Simulation summary

Calculations on DyHg2Sn [#123] with r²SCAN yield a mean energy of a set of vacancies of 0.71 eV.
With r²SCAN, we obtain for Ir2Pt [#164] a mean energy of a set of vacancies of 1.06 eV.
With r²SCAN, we obtain for Fe3NiSi [#198] a mean energy of a set of vacancies of 1.62 eV.